First-principles data

FeCo$_6$ (R$\bar{3}$m); r²SCAN; net magnetization: 2.16 T; spin polarization P at the Fermi energy: -73 %
Cu$_2$MgF$_6$ (Pnnm); r²SCAN; isochoric specific heat capacity (298 K): 0.709 J g⁻¹ K⁻¹
B20 RuGe (P213); HSE06; κ$_{ph}$(300 K) along a from HSE06 Boltzmann transport calculations: 11.66 W m⁻¹ K⁻¹; lattice contribution to the thermal conductivity along b at 300 K (Boltzmann transport, HSE06 hybrid functional): 11.66 W m⁻¹ K⁻¹; κ$_L$,c (300 K, BTE, HSE06): 11.66 W m⁻¹ K⁻¹; cutoff MFP giving half of the total lattice thermal conductivity at 300 K by the BTE with the HSE06 hybrid functional: 41.3 nm; mean lattice contribution to the thermal conductivity at 300 K with all elements monoisotopic (Boltzmann equation, HSE06): 12.38 W m⁻¹ K⁻¹; relative contribution of four-phonon processes to the scattering of heat-carrying modes at 300 K, from the Boltzmann transport equation with HSE06: 3.7 %
Sc$_6$Se$_5$ (C2/m); r²SCAN; r2SCAN plasma frequency: 2.28 eV; line resistivity at 8 nm linewidth and 300 K (square cross-section, r2SCAN): 142.2 μΩ-cm; Ziman resistivity ρ$_e$-ph at T = 77 K (r²SCAN): 19.61 μΩ-cm; Drude relaxation time at 300 K (r2SCAN): 8.2 fs; temperature coefficient of resistivity (TCR) due to electron-phonon scattering at 300 K, calculated with r2SCAN: 0.358 % per K; maximum-to-minimum directional resistivity ratio: 1.15
Yb$_8$Cl$_{17}$ (C2/c); r²SCAN; number of electrons in occupied 5d states per Yb atom: 0.9; DOS-weighted average of E − E$_F$ over occupied Yb 5d states: -5.95 eV; number of electrons in occupied 4f states per Yb atom: 13.8; DOS-weighted average of E − E$_F$ over occupied Yb 4f states: -0.28 eV; number of electrons in occupied 3p states per Cl atom: 5.4; DOS-weighted average of E − E$_F$ over occupied Cl 3p states: -5.53 eV
ZnTe (110) contacted by CrB; r²SCAN; interfacial energy γ: 2.34 J m⁻²
Hf$_2$GeO$_6$ (C2/c); derived from HSE06, and from the study of self-trapping (r2SCAN, with the carrier's self-interaction removed), with any spin-orbit correction; calculated energy gap, corrected for any spin-orbit coupling, minus the depth of the self-trapped electron state below the CBM: 3.55 eV
FeGaIrO6 (P-31c), at 300 K; r2SCAN+U; phonon frequency below which 50% of the heat is carried for a grain size of 100 nm: 83 cm^-1; phonon frequency below which 90% of the heat is carried for a grain size of 100 nm: 244 cm^-1